Simulation summary

Al20LaTi2 (Fd-3m, #227) | revTPSS | cell volume (Z = 8) 3139 Å³
MnO3V (P1, #1) | r²SCAN | unit cell volume 101.3 Å³ | number of formula units Z 2 | volume per atom 10.13 Å³
Br5RbZn2 (C2, #5) | SOGGA | unit cell volume (Z = 2) 503.0 Å³
B3NiV (Cmcm, #63) | r²SCAN | unit-cell volume (20 atoms) 156.6 Å³
CaCeI4 (P2/m) | r²SCAN+rVV10 | volume of the conventional unit cell (6 atoms) 248.5 Å³ | volume per atom 41.41 Å³
C13H10N2O4 (P-1, #2) | r²SCAN+rVV10 | unit cell volume 541.7 Å³ | number of atoms in the cell 58
Cl6In2Zr (Fm-3m, #225) | GGA-PBE | unit cell volume 1076 Å³ | number of formula units Z 4
O4ReRu (Pc, #7) | r²SCAN | cell volume V 127.9 Å³ | number of formula units Z 2 | volume per atom 10.66 Å³
ordered Nb0.4Ta0.6C (R3m, #160) | GGA-PBEsol | unit-cell volume (hexagonal axes, 30 atoms) 393.1 Å³
TiV5 (Cmmm, #65) | MEAM (force field) | cell volume 173.1 Å³ | number of atoms in the cell 12 | volume per atom 14.42 Å³
4H-C | MEAM (force field) | cell volume 45.03 Å³ | number of atoms in the cell 8 | volume per atom 5.628 Å³
GeSi3 (P3m1) | PET-OMAD-S (machine-learned potential) | cell volume 82.37 Å³ | number of formula units Z 1